According to DFT (r2SCAN), the (013) surface of Cu2ZrF8 [I222] (ending in F over F and F) has a calculated energy gap at the surface of 1.78 eV.